DFT results

r2SCAN+rVV10 gives Sb(0001) on ReB2(11−20) (rhenium diboride structure) a work of interfacial separation per unit area of 1.90 J/m^2 and an equilibrium interface separation deq of 2.27 Å. r2SCAN+rVV10 predicts that KLaO2(10-14) deposited on CsPbF3(100) has an interface separation energy of 0.418 J/m^2, a shortest distance across the interface of 2.54 Å and an interface dipole (ID) of 0.534 eV. r2SCAN+rVV10 gives rock salt-type MgO(001) with a Ca(001) overlayer (remark: this method failed its lab check) a work of interfacial separation per unit area of 0.36 J/m^2, a work of adhesion (capped at twice the metal surface energy) of 0.36 J/m^2 and a Young's contact angle of 110 degrees. r2SCAN+rVV10 predicts that BaSiO3(001) deposited on SnO2(100), fit 2 has an interface separation energy of 1.11 J/m^2, a shortest distance across the interface of 2.10 Å and an interface dipole (ID) of -3.54 eV.